With DFT-r2SCAN, we obtain for TiTcCoSn [F4̄3m, no. 216] a mean Bader basin volume (Ti) of 9.7 Å³, a mean Bader basin volume (Tc) of 18.5 Å³, a mean Bader basin volume (Co) of 14.1 Å³ and a mean Bader basin volume (Sn) of 16.6 Å³.

Calculations on TiNb₂Sn [Ama2, no. 40] with DFT-r2SCAN yield a states at the Fermi level per eV per atom of its element (Ti 3d) of 1.49, a states at the Fermi level per eV per atom of its element (Nb 4d) of 1.40, a states at the Fermi level per eV per atom of its element (Sn 5s) of 0.030 and a states at the Fermi level per eV per atom of its element (Sn 5p) of 0.30.

Calculations on ordered Cd₀.₂Mg₀.₈O [I4/mmm, no. 139] with DFT-HSE06 yield a calculated band gap of 3.0 eV.

Calculations on the (100) facet of ZrW₂ [Fd3̄m, no. 227] (terminated by Zr over 2 W and, on the other side, terminated by 2 W over Zr) with DFT-r2SCAN yield a mean surface energy of 3.34 J/m² and a mean tensile surface stress averaged over directions of 2.7 N/m.

Calculations on Nb₂CoIrSn₂ [Pm, no. 6] with DFT-r2SCAN yield an elastic constant (C44) of 84.0 GPa, an elastic constant (C55) of 84.0 GPa, an elastic constant (C66) of 76.5 GPa, an elastic constant (C15) of 5.8 GPa, an elastic constant (C25) of -3.0 GPa and an elastic constant (C35) of 0.9 GPa.

Calculations on MoP [Pnma] with DFT-r2SCAN yield an electrons per atom (filled shells, Mo 4d) of 5.4, a band centre from the Fermi level (filled shells, Mo 4d) of -3.24 eV, an electrons per atom (filled shells, P 3p) of 3.4 and a band centre from the Fermi level (filled shells, P 3p) of -4.69 eV.

With DFT-r2SCAN, we obtain for Zr₄AlGeC₂ [P6̄m2, no. 187] a wavelength (dip in reflectance) of 490 nm and a reflectance (dip in reflectance) of 43 %.

Calculations on La₄RuRh [C2/c, no. 15] with DFT-r2SCAN yield a states at the Fermi level of 0.85 per eV per atom.

With r2SCAN+rVV10, we obtain for LaMn₂ [P4/nmm, no. 129] a density of 5.85 g/cm³, an energy above competing phases of 139 meV/atom, a cohesive energy of 3.58 eV/atom and a states at Fermi level of 1.51 per eV per atom.

Calculations on skippenite (Bi2TeSe2) [R-3m] with r2SCAN+SOC (remark: The undoped crystal's own electrons and holes change the coefficient by 10 μV/K or more up to 10¹⁹ per cm³ at 300 K, up to 10²⁰ at 600 K and up to 10²⁰ at 900 K, and the second set's often at heavier doping and lower temperature too. Those values, of which some even have their sign reversed, hang on the gap, and on giving electrons and holes the same relaxation time. r2SCAN usually makes a gap too narrow. HSE06 gives these bands a gap of 0.19 eV) yield a undoped conductivity over relaxation time (300 K) of 0.23 ×10¹⁸ per Ω m s, a undoped conductivity over relaxation time (600 K) of 1.5 ×10¹⁸ per Ω m s and a undoped conductivity over relaxation time (900 K) of 3.7 ×10¹⁸ per Ω m s.

Calculations on Sc₂SbTe [R3̄m, no. 166] with DFT-r2SCAN yield a lattice constant a of 4.160 Å, a lattice constant c of 20.46 Å, a density of 5.512 g/cm³, a mean distance to the nearest neighbour of 2.920 Å and a shortest distance from Sc to another atom of 2.894 Å.

With DFT-r2SCAN, we obtain for Y₂Mn₃FeSi₄ [P4̄m2, no. 115] a nearest neighbours (Fe–Si) of 2.40 Å, a nearest neighbours (Mn–Si) of 2.40 Å, a nearest neighbours (Si–Si) of 2.41 Å and a nearest neighbours (Y–Si) of 3.04 Å.

Calculations on ScAl3Si2O10 [Pnn2] with DFT-r2SCAN yield a formation energy of -3.3 eV/atom.

Calculations on AgNiPS4 [P21/m] with r2SCAN+rVV10 yield a volume of 19 Å³/atom.

With r2SCANh, we obtain for skutterudite cobalt triarsenide a calculated band gap of 0.6 eV. In experiments on it, the band gap is 0.25 eV (thermal gap, approximate).

Calculations on VAl₅ [P6₃22, no. 182] with DFT-r2SCAN yield a field gradient Vzz (V) of 2.75 ×10²¹ V/m², a field gradient's asymmetry (V) of 0.18, a quadrupole coupling size (V) of 3.45 MHz and a highest NQR line (V) of 0.738 MHz.

With r2SCAN+rVV10, we obtain for Cu2TeBr8 [C2/m] an energy above hull of 127 meV/atom, a cohesive energy of 2.34 eV/atom, a density of 4.33 g/cm³ and a formation energy with spin-orbit coupling of -0.280 eV/atom.

Calculations on Y₂NiF₈ [C2/m, no. 12] with DFT-HSE06 yield a sizes of the largest moments within atomic spheres (Ni) of 1.75 μB.

Calculations on RTP (RTP) with DFT-r2SCAN yield an electron mass (along c) of 3.6 m_e, an electron mass (along b) of 7.8 m_e and an electron mass (along a) of 22 m_e.

Calculations on Ba₂Ag₅Al₅ [Pmmm, no. 47] with DFT-r2SCAN yield a resistivity times mean free path along worst axis of 24.9 ×10⁻¹⁶ Ω m².

With DFT-r2SCAN, we obtain for Y₂Cu₂Au [P4/mbm, no. 127] an interband ε2 (0.5 eV) of 92, an interband ε2 (0.75 eV) of 42, an interband ε2 (1 eV) of 22, an interband ε2 (1.25 eV) of 21, an interband ε2 (1.5 eV) of 18 and an interband ε2 (2 eV) of 11.

Calculations on C8H18Cu2I2N2 [P21/c] with r2SCAN+rVV10 yield a bulk modulus of 11 GPa.

With r2SCAN+rVV10, we obtain for Rb2H4TeO6 [C2/c] a hole mass (along [10−1]) of 42 m_e and a hole mass (along b) of 46 m_e.

With r2SCAN+rVV10, we obtain for cadmium telluride (110) with a hafnium dodecaboride (110) overlayer a shortest distance across of 2.23 Å.

Calculations on C₇H₁₁N₃O [P2₁/m, no. 11] with r2SCAN+rVV10 yield a formation energy of -0.2 eV/atom.

With DFT-r2SCAN, we obtain for TiPN₃ [Amm2, no. 38] (at T = 300 K) a lattice thermal conductivity within one 100 nm grain (a) of 23 W/(m K), a lattice thermal conductivity within one 100 nm grain (b) of 15 W/(m K) and a lattice thermal conductivity within one 100 nm grain (c) of 7.0 W/(m K).

With DFT-r2SCAN, we obtain for CoRh₄Zn₂Ge [P4/mmm, no. 123] a magnetisation of 0.37 T and a spin polarisation at Fermi level of -26 %.

Calculations on BaIn₂O₄ [Pnma, no. 62] with DFT-r2SCAN yield an elastic constant (C11) of 216 GPa, an elastic constant (C12) of 82.0 GPa, an elastic constant (C13) of 99.0 GPa, an elastic constant (C22) of 266 GPa, an elastic constant (C23) of 102 GPa and an elastic constant (C33) of 211 GPa.

Calculations on LiCeP4O12 [C2/c] with DFT-HSE06 yield a sizes of the largest moments within atomic spheres (Ce) of 0.95 μB.

Calculations on Sc₄ZrGa₅ [P4/mmm, no. 123] with DFT-r2SCAN yield a mean Bader charge (Sc) of 1.33 e, a mean Bader charge (Zr) of 1.00 e and a mean Bader charge (Ga) of -1.26 e.

Calculations on AuInGa₂ [P4/mmm, no. 123] with DFT-r2SCAN yield a lowest optical phonon at the zone centre (negative if imaginary) of -27.00 cm⁻¹.

With r2SCAN shifted to the HSE06 gap, we obtain for AgCuP₂S₆ [C2/c, no. 15] a refractive index at long wavelengths of 2.62, an electronic permittivity of 6.86, a refractive index at 589 nm of 2.87, a birefringence at long wavelengths of 0.102, a birefringence at 589 nm of 0.109 and an onset of direct absorption at 1 per μm of 2.71 eV.